Simulation summary

DFT (r2SCAN) gives MgCr3O6 (space group R3) (remark: the magnetic order is undecided) a total magnetic moment per formula unit of 0.00 μB.